r2SCAN+rVV10 run on Cs3CaHg2Cl9 in P-3m1 finished: formation energy = -1.9 eV atom⁻¹
r2SCAN meta-GGA run on MgNiPdSn in F-43m finished: modulus of elasticity in shear = 42.7 GPa, tensile modulus = 115 GPa, Poisson's ratio = 0.35, ρ = 8.21 g/cm³, modulus of hydrostatic compression = 127 GPa, A^U = 2.3
r2SCAN meta-GGA run on Zn4Ni15Sc in P4/mmm finished: DOS at EF = 0.65 per eV per atom
r2SCAN with HSE06 band edges run on Ti2Sr5N6 in C2/c, N_i center finished: ZPL for capture of a valence-band hole (initial charge state -1) = 1.62 eV, lattice relaxation energy for hole capture by the -1 charge state = 0.65 eV, ⟨ħω⟩ (h⁺ capture, initial q = -1) = 72 meV, Huang–Rhys factor (lower bound) for hole capture in the -1 charge state = 9.1, classical barrier ΔEb for non-radiative hole capture in the -1 charge state = 0.36 eV, Eem (radiative h⁺ capture, initial charge -1) = 0.97 eV